Simulation summary

At the r2SCAN+rVV10 level, a random alloy of GeSe1.875O0.125 (space group I-42d) (remark: The cell didn't keep the structure that is given, since its atoms moved up to 0.9 Å from their sites, so its values are those of a distorted form) shows an energy of formation of -0.37 eV per atom.
At the r2SCAN+rVV10 level, a tetragonal YSi2(001)/Mo3Si(100) junction shows a work of separation of 3.82 J/m², a shortest distance across of 2.36 Å and a contact potential of 0.45 eV.
According to r²SCAN, LaSc4Ag5 (space group P4/mmm) has a width of hyperbolic range of 0.00 eV and a mean interband ε2 from 800 to 2500 nm of 26.
According to r2SCAN+U, YbCu3Fe4O12 (space group Im-3) has a net moment of 0.05 μB per atom.
At the r²SCAN level, La2Zn2Cu (space group C2/m) shows a density of states within about 0.2 eV of the Fermi level of 0.721 states/eV per atom, a shear modulus (Hill average) of 16.57 GPa, a Young's modulus (Hill average) of 44.98 GPa, a Poisson's ratio (Hill average) of 0.357, a longitudinal speed of sound in a polycrystal of 3.320 km/s and a transverse speed of sound in a polycrystal of 1.565 km/s.
According to r²SCAN, Y4ZrPd15 (space group P4/mmm) has a field gradient Vzz (Zr) of -0.69 ×10²¹ V/m², a field gradient's asymmetry (Zr) of 0.00, a quadrupole coupling size (Zr) of 2.92 MHz and a highest NQR line (Zr) of 0.877 MHz.
At the r²SCAN level, Y3AgIn2 (space group P-3m1) shows a colour CIELAB (L*) of 78, a colour CIELAB (a*) of 0.00, a colour CIELAB (b*) of 0.00 and a colour CIELAB (C*) of 1.
According to HSE06, Mo on V's site in BaAg2MgV2O8 (space group P-3) has a transition level above valence band (+1/0) of 3.37 eV, a transition level below conduction band (+1/0) of 1.06 eV, a transition level above valence band (0/-1) of 3.91 eV and a transition level below conduction band (0/-1) of 0.52 eV.